DFT results

compound; symmetry; method; remark; result
monoclinic Mo8AuY7Ba16O48; C2/m; r²SCAN+U; the magnetic order is undecided; "highest magnetic moment on any atom 0.54 μ_B; saturation magnetic polarisation J_s 0.06 T; ferromagnetic stabilization energy relative to the lowest competing magnetic order 0.0 meV per magnetic atom"
monoclinic C10H8O6Zn; C2/c; r²SCAN+rVV10; -; "phonon cut-off frequency ν_max 3210 cm-1; mean vibrational frequency 1021 cm-1; θ_D (from mean phonon frequency) 1959 K; widest gap in the phonon density of states 1351 cm-1; vibrational energy at 0 K 189.9 meV per atom; specific heat at constant volume at 298 K 0.898 kJ/(kg K)"
Ti2NbO; P21; r²SCAN+rVV10; -; volume per atom 14 A^3/atom
monoclinic Ca3Pm2UN6 (calcium promethium uranium nitride); C2/m; r²SCAN; -; volume per atom 16 A^3/atom